First-principles data

At the r2SCAN+rVV10 level, Mn3Si2Te6 [P-31c] shows an avg. Bader vol. (Mn) of 13.9 Å^3, an avg. Bader vol. (Si) of 16.7 Å^3 and an avg. Bader vol. (Te) of 38.1 Å^3.

According to r2SCAN meta-GGA, Ac2AuIrO8 [P-1] has an avg. Bader vol. (Au) of 20.0 Å^3, an avg. Bader vol. (Ac) of 20.4 Å^3, an avg. Bader vol. (Ir) of 10.2 Å^3 and an avg. Bader vol. (O) of 12.6 Å^3.

According to r2SCAN meta-GGA, Rb4RuH6 [R-3c] has an avg. Bader vol. (Rb) of 30.7 Å^3, an avg. Bader vol. (Ru) of 18.5 Å^3 and an avg. Bader vol. (H) of 12.4 Å^3.

According to r2SCAN+rVV10, In3Te [Imm2] has an avg. Bader vol. (In) of 26.6 Å^3 and an avg. Bader vol. (Te) of 35.5 Å^3.

According to r2SCAN+rVV10, Au2AgRbS2 [#12] has an avg. Bader vol. (Rb) of 28.2 Å^3, an avg. Bader vol. (Ag) of 22.9 Å^3, an avg. Bader vol. (Au) of 28.2 Å^3 and an avg. Bader vol. (S) of 25.3 Å^3.

According to r2SCAN+rVV10, ZnRb2Se2 [#72] has an avg. Bader vol. (Rb) of 29.8 Å^3, an avg. Bader vol. (Zn) of 13.8 Å^3 and an avg. Bader vol. (Se) of 42.0 Å^3.

According to r2SCAN meta-GGA, Sr2GdSbO6 [P21/c] has an avg. Bader vol. (Sr) of 16.7 Å^3, an avg. Bader vol. (Gd) of 14.0 Å^3, an avg. Bader vol. (Sb) of 8.9 Å^3 and an avg. Bader vol. (O) of 14.5 Å^3.

At the r2SCAN+rVV10 level, C9H10ClF2NPd [#2] shows an avg. Bader vol. (N) of 8.0 Å^3, an avg. Bader vol. (H) of 6.4 Å^3, an avg. Bader vol. (Pd) of 20.6 Å^3, an avg. Bader vol. (C) of 9.2 Å^3, an avg. Bader vol. (Cl) of 28.1 Å^3 and an avg. Bader vol. (F) of 15.5 Å^3.